{"formula": "ordered V2In0.5Al0.5", "sg": "P4/mmm, #123", "xc": "DFT (r2SCAN)", "reflectance (450 nm) [%]": 54, "reflectance (550 nm) [%]": 54, "reflectance (633 nm) [%]": 52, "reflectance (650 nm) [%]": 51}
{"formula": "InNi2La4B6", "sg": "R-3m, #166", "xc": "DFT (r2SCAN)", "reflectance (450 nm) [%]": 53, "reflectance (550 nm) [%]": 54, "reflectance (633 nm) [%]": 51, "reflectance (650 nm) [%]": 49}
{"formula": "LuAcNa2Se4", "sg": "P2/m, #10", "xc": "MACE-MPA-0+D3(BJ) (machine-learned potential)", "energy of formation [eV/atom]": -1.68}
{"formula": "chalcopyrite SnCdP2", "sg": "I-42d, #122", "case": "tin-on-cadmium antisite defect", "xc": "r2SCAN+rVV10 with HSE06 band edges", "remark": "further charges may be stable", "unpaired electrons (charge +2)": 0.00, "unpaired electrons (charge +1)": 1}
{"formula": "Sn5S2Se2Te", "sg": "R3m", "xc": "hybrid DFT (HSE06)", "mean electron mass [m_e]": 0.17}
{"formula": "Bi2MgCa2", "sg": "Ibam, #72", "xc": "r2SCAN+rVV10", "volume [Å³/atom]": 31.8}
{"formula": "Ni3SiO5", "sg": "P21/m, #11", "xc": "r2SCAN+U", "volume [Å³/atom]": 11.0}
{"formula": "amorphous SbTeSe (atomic ratio Sb:Te:Se = 27:50:23)", "xc": "r2SCAN with HSE06's shift", "remark": "a learned potential made the glass; this method failed a lab check: Tauc gap, between like materials", "theoretical Tauc gap [eV]": 0.736}
{"formula": "chalcopyrite AgGaSe2", "sg": "I-42d", "case": "temperature: 600, bands: hse06, carriers: holes, doping: 19", "xc": "r2SCAN's bands fitted to HSE06's (without spin-orbit coupling)", "band gap of the bands used, in HSE06 [eV]": 1.39}
{"formula": "Al2S3", "sg": "Cc", "lab value": "Al2S3 (P61): band gap = 4.1 eV; Al2S3 (wurtzite): band gap = 4.1 eV (298 K)", "xc": "hybrid DFT (HSE06)", "theoretical least direct gap [eV]": 4.05, "theoretical band gap with spin-orbit coupling [eV]": 3.98}
{"formula": "LaRaBr4", "sg": "C2/c, #15", "xc": "r2SCAN+rVV10", "field gradient Vzz (Ra) [×10²¹ V/m²]": 13.6, "field gradient's asymmetry (Ra)": 0.41, "field gradient Vzz (La) [×10²¹ V/m²]": -7.96, "field gradient's asymmetry (La)": 0.06, "quadrupole coupling size (La) [MHz]": 39.6, "highest NQR line (La) [MHz]": 8.49}
{"formula": "Re6Ba16O37", "sg": "C2/m, #12", "xc": "DFT (r2SCAN)", "volume [Å³/atom]": 16.1}
{"formula": "GaCuPt3", "sg": "C2/c, #15", "xc": "DFT (r2SCAN)", "mean Bader basin volume (Pt) [Å³]": 17.2, "mean Bader basin volume (Cu) [Å³]": 9.9, "mean Bader basin volume (Ga) [Å³]": 10.0}
{"formula": "CdAg7", "sg": "Fm-3m, #225", "xc": "SevenNet-0 (machine-learned potential)", "longitudinal speed of sound in a polycrystal [km/s]": 3.319, "transverse speed of sound in a polycrystal [km/s]": 1.252, "elastic Debye temperature [K]": 160.2}
{"formula": "CrPd3S4", "sg": "P-43m, #215", "xc": "DFT (r2SCAN)", "volume [Å³/atom]": 21.9}
{"formula": "Mg5STe4", "sg": "Imm2", "xc": "PET-OMat-S+D3(BJ) (machine-learned potential)", "energy of formation [eV/atom]": -0.93}
{"formula": "(100)-oriented AuSc3O6 surface", "sg": "P-1, #2", "case": "6.4 Å film", "xc": "hybrid DFT (HSE06)", "mean distance to the nearest neighbour [Å]": 1.965, "distance between the film's outermost nuclei [Å]": 5.873, "shortest distance between two atoms [Å]": 1.893}
{"formula": "Sc4PAsSb2", "sg": "P2/m, #10", "xc": "r2SCAN+SOC", "density of states within about 0.4 eV of the Fermi level [states/eV per atom]": 0.190}
{"formula": "GaMn4GeC2", "sg": "P-6m2, #187", "case": "neutral vacancy on the gallium sublattice, Ga-rich", "xc": "DFT (r2SCAN)", "unrelaxed formation energy [eV]": 2.00, "change of net moment [μB]": 0.5}
{"formula": "UNa2O4", "sg": "P2/m, #10", "xc": "r2SCAN+rVV10", "bulk modulus [GPa]": 46}
{"formula": "MnRb2I4", "sg": "P21/m, #11", "xc": "r2SCAN+U+rVV10 shifted to the HSE06 gap", "refractive index at 589 nm (along b)": 1.87, "refractive index at 589 nm (nearly perpendicular to the bc plane)": 1.88, "refractive index at 589 nm (at 6° from c)": 1.88}
{"formula": "Sc4C3", "sg": "I-43d, #220", "case": "vacancy on the carbon sublattice, in the growth that favours it most", "xc": "r2SCAN with HSE06 band edges", "remark": "further charges may be stable", "formation energy with Fermi level at valence band top (charge +3) [eV]": 0.97, "formation energy with Fermi level at valence band top (charge +2) [eV]": 0.35, "formation energy with Fermi level at valence band top (charge +1) [eV]": 1.09, "formation energy with Fermi level at valence band top (charge 0) [eV]": 1.97}
{"formula": "YGe on ZnO(10-10)", "xc": "r2SCAN with HSE06 band edges", "remark": "this method failed its lab check", "electron barrier [eV]": -0.24, "hole barrier [eV]": 2.74}
{"formula": "BaLaPd2Sb2", "sg": "P-3m1", "xc": "r2SCAN+rVV10", "states at the Fermi level [per eV per atom]": 0.27}
{"formula": "TaCoSr2O6", "sg": "Fm-3m, #225", "case": "hole transport", "xc": "r2SCAN+U + SOC", "Seebeck coefficient at 300 K (doping 1e+18 per cm³) [μV/K]": 819, "Seebeck coefficient at 300 K (doping 1e+19 per cm³) [μV/K]": 621, "Seebeck coefficient at 300 K (doping 1e+20 per cm³) [μV/K]": 424, "Seebeck coefficient at 300 K (doping 1e+21 per cm³) [μV/K]": 235}
{"formula": "In2Pd4SrBa", "sg": "P-6m2, #187", "xc": "DFT (r2SCAN)", "bulk modulus [GPa]": 50}
{"formula": "Ga2Be4Ge3SiN10", "sg": "C2, #5", "xc": "r2SCANh", "theoretical band gap [eV]": 4.52}
{"formula": "AlFe14Ge", "sg": "Cmmm, #65", "xc": "PBEsol+DMFT at 600 K with a fixed double counting", "magnetic ions' share of the states at the poorer edge of the gap by DMFT, taken as 0 if there is no gap or a wide band sets it [%]": 0.00, "mean lasting moment of the Fe atoms by DMFT [μB]": 1.69}
{"formula": "CeLiOS", "sg": "P4/nmm, #129", "xc": "r2SCAN shifted to the HSE06 gap", "onset of direct absorption at 1 per μm [eV]": 3.15, "theoretical onset above band gap [eV]": 0.25, "onset of direct absorption at 10 per μm [eV]": 5.99, "direct absorption at 589 nm [per μm]": 0.00, "efficiency of an ideal solar cell 0.5 μm thick by direct absorption [%]": 3.0}
{"formula": "Sn2BeMgAs4", "sg": "I-4, #82", "xc": "r2SCAN+rVV10", "electron density of states mass [m_e]": 0.32, "effective density of conduction states at 300 K [per cm³]": 4.6e+18, "distance to the next conduction band [eV]": 0.42, "hole mass [m_e]": 0.40, "hole density of states mass [m_e]": 1.0, "effective density of valence states at 300 K [per cm³]": 2.6e+19}
{"formula": "Ti2Cu2BaKS6", "sg": "Amm2, #38", "xc": "DFT (r2SCAN)", "theoretical band gap [eV]": 0.00}
{"formula": "MnSrNa2Br8", "sg": "P2/m, #10", "xc": "r2SCAN+U+rVV10", "volume [Å³/atom]": 29.4}